Calculated properties

CdGa2SnAs4 (I-42m, #121) was studied in PET-MAD-S 1.6 (machine-learned potential), where its Voigt–Reuss–Hill shear modulus equals 30.29 GPa, its E_VRH equals 77.32 GPa, its c11 equals 83.49 GPa, its c12 equals 43.74 GPa, its c13 equals 44.49 GPa and its c33 equals 86.01 GPa.
Bi2SnSe5 (P1, #1) was studied in rVV10, where its Voigt–Reuss–Hill shear modulus equals 5.12 GPa, its E_VRH equals 13.97 GPa and its Hill-averaged Poisson ratio equals 0.364.
Within LDA, Pb3HgSeTe3 (Amm2, #38) is found to have a Voigt–Reuss–Hill shear modulus of 18.38 GPa, an E_VRH of 46.60 GPa, a Hill-averaged Poisson ratio of 0.268, a longitudinal sound velocity vl (polycrystalline) of 2.573 km/s, an aggregate shear-wave velocity VS of 1.449 km/s and a θD from elastic constants of 153.7 K.
Within rVV10, In2Sb2S3Te3 (R3m, #160) is found to have a Voigt–Reuss–Hill shear modulus of 10.37 GPa, an E_VRH of 28.42 GPa, a c11 of 66.46 GPa, a c12 of 39.91 GPa and a c13 of 22.19 GPa.